Task: estimate the r2SCAN+U+rVV10 result for rhombohedral Na$_{3}$Tl$_{3}$MnCl$_{8}$ [R-3m].
Answer: magnetic moment 0.0 μB per atom

Task: estimate the r2SCAN+rVV10 result for rhombohedral BiAlO$_{3}$ [R-3] (at 300 K).
Answer: frequency below which heat is carried (50%) 45 cm-1 and frequency below which heat is carried (90%) 266 cm-1

Task: estimate the DFT-r2SCAN result for triclinic Tl$_{2}$U$_{3}$O$_{8}$(IO$_{3}$)$_{4}$ [P-1].
Answer: mean Bader charge (Tl) 0.88 e, mean Bader charge (U) 3.06 e, mean Bader charge (I) 2.72 e and mean Bader charge (O) -1.09 e

Task: estimate the DFT-HSE06 result for orthorhombic Mg$_{2}$SiO$_{4}$ [Cmc2$_{1}$] (-1.2% biaxial strain in the (001) plane).
Answer: computed band gap 6.9 eV
In experiments on unstrained Mg2SiO4 (forsterite, Pnma), the optical gap is 7.5 eV (single crystal, onset of absorption, possibly excitonic, band gap may be higher, optical transmission).

Q: What does r2SCAN with spin–orbit coupling give for free carriers (electrons) in tetragonal InAlP$_{2}$ [P-4m2]?
A: The Seebeck coefficient at 300 K (doping 1e+18 per cm³) is -450 μV/K, the Seebeck coefficient at 300 K (doping 1e+19 per cm³) is -267 μV/K, the Seebeck coefficient at 300 K (doping 1e+20 per cm³) is -129 μV/K and the Seebeck coefficient at 300 K (doping 1e+21 per cm³) is -41 μV/K.

Q: What does r2SCAN+rVV10 give for tetragonal Sr$_{4}$Pd [I4/mmm]?
A: The computed band gap is 0.0 eV.

Q: What does DFT-HSE06 give for wurtzite BeS [P6$_{3}$mc]?
A: The computed band gap is 4.7 eV.
As measured, BeS (F-43m) has a band gap of 5.5 eV.

Q: What does DFT-r2SCAN give for wolframite-type ScNbO4 [P2/c] (at 300 K)?
A: The median free path (heat carriers) is 23 nm, the median speed (heat carriers) is 3.5 km/s and the median lifetime (heat carriers) is 5.9 ps.

Q: What does r2SCAN+rVV10 give for monoclinic Co$_{2}$Se$_{3}$S [C2/m]?
A: The interband ε2 (3 eV) is 11 and the interband ε2 (5 eV) is 5.6.

Q: What does the Bethe-Salpeter equation (on r2SCAN's bands) give for triclinic NH$_{4}$Zn$_{4}$RhZr$_{3}$F$_{24}$ [P1]?
A: The binding energy of the lowest singlet exciton by the Bethe-Salpeter equation is 4.238 eV, the separation of the lowest singlet from the first that isn't dark is 3597 meV and the height of the lowest singlet exciton above the lowest triplet is 573.0 meV.

Q: What does a dielectric-dependent hybrid with spin–orbit coupling give for the interface of β-In0.25Al0.75GaO3 with β-Ga1.75Al0.25O3, pseudomorphic on β-In0.25Al0.75GaO3(001)?
A: The electron barrier from the first layer into the second is -0.255 eV, the computed first layer's gap is 5.496 eV and the computed second layer's gap is 5.229 eV.

Task: estimate the r2SCAN+rVV10 result for orthorhombic CaPd$_{2}$Bi$_{3}$ [Pmc2$_{1}$].
Answer: width of hyperbolic range 0.00 eV and mean interband ε2 from 800 to 2500 nm 50